In the lab, unstrained GaP (zinc blende, F-43m) shows a band gap of 2.26 eV (indirect). HSE06@PBE predicts that zinc-blende GaP (space group F-43m) (+1.6% biaxial strain in the (001) plane, other dimensions held) has a theoretical bandgap energy of 2.12 eV.
r²SCAN predicts that rhombohedral BiFeO3 (space group R3c) has a theoretical bandgap energy of 1.93 eV.